When C24H32N4O6 (space group P-1) is calculated with hybrid DFT (HSE06), the theoretical minimum vertical gap between the valence and conduction bands is 4.35 eV and the theoretical band gap in the presence of spin-orbit coupling is 4.33 eV.